First-principles data

Task: estimate the LDA result for CdIn₂HfO₄ (No. 164) (remark: doubtful: it includes the strain energy of another functional's geometry).
Answer: enthalpy of formation -1.8 eV per atom

Q: What does G0W0 from r²SCAN, before the exciton give for Hg₃ZrTe₂Br₆ (No. 166)?
A: The one-shot GW bandgap before subtracting the exciton binding energy is 3.84 eV.

Task: estimate the r²SCAN+rVV10 result for NaZnAs (No. 129).
Answer: enthalpy of formation -0.5 eV per atom

Q: What does r2SCAN give for LiSi₂N₃ (No. 36)?
A: The mass per unit volume is 3.00 g/cm³ and the E_coh is 5.54 eV per atom.